ordered In₀.₅Ga₀.₅S₀.₂₅Se₀.₇₅ [No. 6], -2% biaxial strain in the (001) plane / r2SCAN+D4 / total energy per atom referenced to zero strain: 7.036 meV/atom / mean biaxial stress (tension positive): -2.207 GPa